Calculated properties

A (110)-oriented surface of cubic aluminum vanadate (F-43m, no. 216) was studied in r²SCAN, where its surface ionization energy equals 8.25 eV.

The (110) surface of CoC4N6 (Pnnm) (ending in N over 2 C, from the bulk band edges) was studied in r²SCAN, where its surface ionization energy equals 6.50 eV.

A (011)-oriented surface of orthorhombic CsHSi2O5 (Pnma, no. 62) (terminated by half a plane of H, with O beneath, from the bulk band edges) was studied in HSE06, where its surface ionization energy equals 7.18 eV.

Within HSEsol, the (010) surface of IrSiTe (P21/c) (6.3 Å film) is found to have a surface ionization energy of 5.11 eV.

Within HSE06, a (100)-oriented surface of tetragonal Ag2AlBO4 (I-4, no. 82) (O-terminated, with O beneath, from the bulk band edges) is found to have a surface ionization energy of 6.62 eV.

A (001)-oriented surface of orthorhombic Y2HfO5 (Cmcm, no. 63) (10.8-Å-thick slab) was studied in vdW-DF-C09, where its surface ionization energy equals 4.46 eV.

Within AM05, a (100)-oriented surface of Ruddlesden–Popper NaLaTiO4 (5.6-Å-thick slab) is found to have a surface ionization energy of 4.25 eV.

Within r²SCAN, a (110)-oriented surface of half-Heusler ScNiSb (spin-unpolarized) is found to have a surface ionization energy of 3.90 eV.